Simulation summary

hexagonal TiTe<sub>2</sub> (titanium(IV) telluride) (P6<sub>3</sub>mc) by PBEsol+DMFT => electronic heat capacity coefficient γ 4.818 mJ/(mol K²)
rhombohedral Hf<sub>2</sub>Re<sub>3</sub>Fe (R-3m) by PBEsol+DMFT => electronic heat capacity coefficient γ 35.010 mJ/(mol K²)
orthorhombic Pt<sub>3</sub>Pd<sub>2</sub>In (Fddd) by PBEsol+DMFT => electronic heat capacity coefficient γ 8.748 mJ/(mol K²)
orthorhombic Ni<sub>3</sub>Cu (Imm2) by PBEsol+DMFT => electronic heat capacity coefficient γ 63.64 mJ/(mol K²)
Ru3CoAgAl4 (Fmm2) by PBEsol+DMFT => electronic heat capacity coefficient γ 54.693 mJ/(mol K²)
orthorhombic V<sub>2</sub>WSi<sub>6</sub> (C222) by PBEsol+DMFT => electronic heat capacity coefficient γ 12.609 mJ/(mol K²)
orthorhombic LaCo<sub>4</sub>Al (Cmmm) by PBEsol+DMFT => electronic heat capacity coefficient γ 104.40 mJ/(mol K²)
orthorhombic Rh<sub>7</sub>Ni (Immm) by PBEsol+DMFT => electronic heat capacity coefficient γ 51.200 mJ/(mol K²)
rhombohedral Pd<sub>3</sub>Al<sub>2</sub>Sn<sub>3</sub> (R-3m) by PBEsol+DMFT => electronic heat capacity coefficient γ 6.680 mJ/(mol K²)
trigonal HfV<sub>3</sub>Ga<sub>2</sub>N<sub>2</sub> (P3m1) by PBEsol+DMFT => electronic heat capacity coefficient γ 18.992 mJ/(mol K²)
orthorhombic WRh<sub>2</sub>Cu (Pmmm) by PBEsol+DMFT => electronic heat capacity coefficient γ 5.216 mJ/(mol K²)
trigonal PdAg<sub>2</sub> (P-3m1) by PBEsol+DMFT => electronic heat capacity coefficient γ 1.953 mJ/(mol K²)
hexagonal TiPt<sub>2</sub>Ga (P6<sub>3</sub>/mmc) by PBEsol+DMFT => electronic heat capacity coefficient γ 5.564 mJ/(mol K²)
tetragonal Pd<sub>9</sub>Ni<sub>2</sub>Au (P4/mmm), at a pressure of 3 GPa by PBEsol+DMFT => electronic heat capacity coefficient γ 48.95 mJ/(mol K²)
tetragonal IrCoGe<sub>2</sub> (P4/mmm), (110) face, 8.2 Å slab by PBEsol+DMFT => electronic heat capacity coefficient γ 8.228 mJ/(mol K²)
Fe3Sn (Pm-3n) by PBEsol+DMFT => electronic heat capacity coefficient γ 160.44 mJ/(mol K²)